First-principles data

crystal, space group, case, functional, remark, electronic DOS in a window of about ±0.2 eV centered on the Fermi energy [states/eV per atom]
CaYB2S6, "R-3, #148", -, TM, -, 0.717
W2Hf3C5, R-3m, -, DFT-r2SCAN, -, 0.317
MoB, I41/amd, -, optB86b-vdW, -, 0.343
ZrTaSi, "I4/mmm, #139", "(001) face, thickness t = 14.6 Å", DFT-PBEsol, doubtful, 0.617
Nb6GePt, "Pm-3, #200", -, DFT-HSE06, "doubtful: the average over energy may be far from the value at the Fermi level itself, and can even change the other way", 1.257
EuAu, "Cmcm, #63", -, DFT (LDA), "doubtful: the average over energy may be far from the value at the Fermi level itself, and can even change the other way", 2.013
Y2SiSe, "R-3m, #166", "(11-20) face, thickness t = 8.1 Å", DFT-PBEsol, -, 0.449
MgLa3Mn, "Pm-3m, #221", -, rSCAN, -, 1.218